First-principles data

ferroelectric LiTaO3 / vdW-DF2 / unit cell volume (hexagonal axes, 30 atoms): 338.1 Å³
Mg4PtAg2 (space group R-3m) / DFT-r2SCAN / unit cell volume (hexagonal axes, 21 atoms): 398.4 Å³
triclinic TlHSe (space group P-1, No. 2) / rVV10 / unit cell volume: 157.7 Å³ / number of formula units Z: 2
orthorhombic AgZn3 (space group Pmm2, No. 25) / DFT-r2SCAN / cell volume V: 59.44 Å³ / number of atoms in the cell: 4
trigonal Tl4V2O7 (space group P-3m1, No. 164) / DFT-PBE / conventional cell volume: 253.0 Å³ / number of atoms in the cell: 13
rhombohedral ScInO3 (space group R3c, No. 161) / DFT-PBEsol / cell volume V (hexagonal axes, 30 atoms): 364.3 Å³
GaHfHO3 (space group Pbca) / DFT-r2SCAN / cell volume (Z = 8): 605.8 Å³ / volume per atom: 12.62 Å³
Cs2BaCdAs2 (space group I4mm) / DFT-HSE06 / unit cell volume: 1870 Å³ / number of atoms in the cell: 48 / volume per atom: 38.97 Å³